Calculated properties

Formula & Symmetry & Theory & Remark & Result \\
\hline
suanite (Mg$_2$B$_2$O$_5$) & - & DFT-r2SCAN & - & bandgap pressure coefficient α$_P$ 57.7 meV/GPa; computed band gap volume deformation potential -7.25 eV; computed hydrostatic deformation potential of the lowest direct gap (dE/d ln V) -7.36 eV; hydrostatic bulk modulus 126 GPa \\
K$_4$TlI$_5$ & I4/m, no. 87 & r²SCAN+rVV10 & - & bandgap pressure coefficient α$_P$ -81.3 meV/GPa; computed band gap volume deformation potential 1.21 eV; computed hydrostatic deformation potential of the lowest direct gap (dE/d ln V) 1.17 eV; hydrostatic bulk modulus 14.9 GPa \\
FrGdO2 & P63/mmc & DFT-r2SCAN & - & bandgap pressure coefficient α$_P$ 12.8 meV/GPa; computed band gap volume deformation potential -1.02 eV; computed hydrostatic deformation potential of the lowest direct gap (dE/d ln V) -1.02 eV; volume dependence of the magnetic moment, ∂ln m/∂ln V 0.02; hydrostatic bulk modulus 80.0 GPa \\
SrTiV$_2$O$_8$ & C2/m, no. 12 & DFT-r2SCAN & - & bandgap pressure coefficient α$_P$ 30.6 meV/GPa; computed band gap volume deformation potential -1.61 eV; computed hydrostatic deformation potential of the lowest direct gap (dE/d ln V) -1.89 eV; hydrostatic bulk modulus 52.5 GPa \\
Ba2RhIrO6 & C2/m & DFT-r2SCAN & - & bandgap pressure coefficient α$_P$ -9.2 meV/GPa; computed band gap volume deformation potential 1.13 eV; computed hydrostatic deformation potential of the lowest direct gap (dE/d ln V) 0.63 eV; volume dependence of the magnetic moment, ∂ln m/∂ln V 0.44; hydrostatic bulk modulus 123 GPa \\
C$_{10}$H$_{14}$CuN$_4$O$_{12}$ & P$\bar{1}$, no. 2 & r²SCAN+rVV10 & - & bandgap pressure coefficient α$_P$ -60.4 meV/GPa; computed band gap volume deformation potential 1.10 eV; computed hydrostatic deformation potential of the lowest direct gap (dE/d ln V) 1.10 eV; hydrostatic bulk modulus 18.2 GPa \\
C$_{30}$H$_{20}$Cd$_3$N$_{14}$S$_{12}$ & P$\bar{1}$, no. 2 & r²SCAN+rVV10 & - & bandgap pressure coefficient α$_P$ 37.1 meV/GPa; computed band gap volume deformation potential -0.50 eV; computed hydrostatic deformation potential of the lowest direct gap (dE/d ln V) -0.52 eV; hydrostatic bulk modulus 13.5 GPa \\
MgCd3Se4 & P-43m & r²SCAN+rVV10 & - & bandgap pressure coefficient α$_P$ 53.8 meV/GPa; computed band gap volume deformation potential -2.86 eV; computed hydrostatic deformation potential of the lowest direct gap (dE/d ln V) -2.86 eV; hydrostatic bulk modulus 53.1 GPa \\
SrZrN$_2$ & P4/nmm, no. 129 & DFT-r2SCAN & - & bandgap pressure coefficient α$_P$ -5.4 meV/GPa; computed band gap volume deformation potential 0.62 eV; computed hydrostatic deformation potential of the lowest direct gap (dE/d ln V) 0.62 eV; hydrostatic bulk modulus 116 GPa \\
ZnSnF4 & P-1 & DFT-r2SCAN & - & bandgap pressure coefficient α$_P$ -123 meV/GPa; computed band gap volume deformation potential 4.18 eV; computed hydrostatic deformation potential of the lowest direct gap (dE/d ln V) 4.18 eV; hydrostatic bulk modulus 34.1 GPa \\
Ba2In5As5 & Pnma & r²SCAN+rVV10 & - & bandgap pressure coefficient α$_P$ 9.0 meV/GPa; computed band gap volume deformation potential -0.42 eV; computed hydrostatic deformation potential of the lowest direct gap (dE/d ln V) -0.42 eV; hydrostatic bulk modulus 46.8 GPa \\
CuMgRhF$_6$ & P4$_2$nm, no. 102 & DFT-r2SCAN & - & bandgap pressure coefficient α$_P$ 11.3 meV/GPa; computed band gap volume deformation potential -1.19 eV; computed hydrostatic deformation potential of the lowest direct gap (dE/d ln V) -1.32 eV; hydrostatic bulk modulus 105 GPa \\
Sm$_3$CuSnS$_7$ & P6$_3$, no. 173 & DFT-r2SCAN & 4f levels left out & bandgap pressure coefficient α$_P$ 41.9 meV/GPa; computed band gap volume deformation potential -2.46 eV; computed hydrostatic deformation potential of the lowest direct gap (dE/d ln V) -2.46 eV; hydrostatic bulk modulus 58.7 GPa \\